Calculated properties

crystal & symmetry & method & remark & formation energy [eV per atom] \\
\hline
ScTaO4 & Pnc2 & DFT (r2SCAN) & - & -3.5 \\
antiperovskite HgMn3N & - & hybrid DFT (HSE06) & not the ground state & -0.3 \\
Ba5Pa3O12 & P21/c & DFT (r2SCAN) & - & -3.5 \\
AgBa10Na9Te10F10 & P-4, tetragonal & r2SCAN+rVV10 & - & -2.5 \\
TiAcO3 & Pnma, orthorhombic & DFT (r2SCAN) & - & -3.5 \\
Fe5WV6 & Immm, orthorhombic & DFT (r2SCAN) & - & 0.0 \\
Cu3Sc3GeSi2 & P-62m, hexagonal & DFT (r2SCAN) & - & -0.7 \\
SnAl4C4 & P63mc, hexagonal & r2SCAN+rVV10 & - & 0.0 \\
Al3Ru & P42/mnm, tetragonal & PET-OMat-S (machine-learned potential) & - & -0.5 \\
PtZrS4 & C2/m, monoclinic & DFT (LDA) & doubtful: it includes the strain energy of another functional's geometry & -1.2 \\
WZnSrBaO6 & F-43m, cubic & hybrid DFT (HSE06) & - & -2.5 \\
Mn3SrBr8 & R-3m, rhombohedral & r2SCAN+U+rVV10 & - & -1.5 \\